First-principles data

formula  space group  method  result
HfSi5C6  R3  LAK  electron effective mass 0.47 m_e
La5Ni2Ge5  C2/m  r²SCAN  unscreened plasma energy of free electrons 2.05 eV; least unscreened plasma energy over polarisations 1.56 eV; lowest plasmon 13.46 eV; sunlight absorbed by an opaque piece 48 %; daylight through a 10 nm film 28 %; width of hyperbolic range 0.00 eV